* monoclinic InSc$_6$P$_2$S$_3$ in C2/m, #12: r²SCAN permittivity at 633 nm (ε1) 0.32, permittivity at 633 nm (ε2) 12
* La2PTe in R-3m: r2SCAN+rVV10 bulk modulus 69 GPa
* CsLi2Cl3 in Pbcn: r2SCAN+rVV10 vibrational free energy (50 K) 34 meV/atom, vibrational free energy (100 K) 29 meV/atom, vibrational free energy (200 K) 7 meV/atom, vibrational free energy (298 K) -26 meV/atom, vibrational free energy (600 K) -166 meV/atom, vibrational free energy (1000 K) -411 meV/atom
* PbSnS2 in P-1, neutral Sn vacancy, 32-atom cell: r²SCAN mean outward shift of the defect site's first shell of neighbours 0.158 Å
* monoclinic Hg$_2$Ge$_2$AsP$_3$ in C2, #5, Ge-site Al, in the growth that favours it most: r2SCAN with HSE06 band edges formation energy with Fermi level in mid gap 0.57 eV
* tetragonal V$_2$LuLaO$_8$ in I$\bar{4}$m2, #119, -0.8% biaxial strain in the (100) plane: r²SCAN energy relative to the unstrained cell 2.130 meV/atom, mean in-plane stress, positive in tension -2.640 GPa
* orthorhombic BeRuMo in Pnma, #62: r2SCAN+rVV10 bulk modulus 261 GPa
* monoclinic TiTe$_3$ in P2$_1$/m, #11, +1.5% uniaxial strain along [100]: v2-sregTM computed band gap 0.00 eV
* tetragonal CuPtAg in P4/nmm, #129: r²SCAN density of states within about 0.2 eV of the Fermi level 0.343 states/eV per atom
* trigonal ScCuS$_2$ in P3m1, #156, missing Cu atom: HSE06 transition level above valence band (0/-1) 0.03 eV, transition level below conduction band (0/-1) 1.86 eV
* trigonal NiCo$_2$Ti$_2$Si$_4$ in P$\bar{3}$m1, #164, (11$\bar{2}$0) face, 3.8 Å film: LDA density of states within about 0.2 eV of the Fermi level 0.690 states/eV per atom
* ScGa7N8 in Cm, Sc on Ga's site, site 2a at 0.09 0 0.67, in the growth that favours it most: r2SCAN with HSE06 band edges formation energy with Fermi level at valence band top (charge 0) 0.95 eV
* tetragonal VHfCrO$_6$ in P4$_2$nm, #102: HSE06 computed band gap 2.01 eV
* monoclinic PtSeS in P2$_1$/m, #11: r2SCAN+rVV10 hole density of states mass 1.5 m_e, effective density of valence states at 300 K 4.7e+19 per cm³, distance to the next valence band 0.94 eV
* orthorhombic CaSr$_3$K$_2$Rb$_2$Sb$_4$ in Fmm2, #42: PBEsol (remark: doubtful) mean electronic relative permittivity 6.255, long-wavelength refractive index (mean over directions) 2.501
* RuO$_2$(101) on top of Bi$_2$MoO$_6$(110): r2SCAN+rVV10 (remark: this method failed a lab check: work of separation) work of separation 0.96 J/m²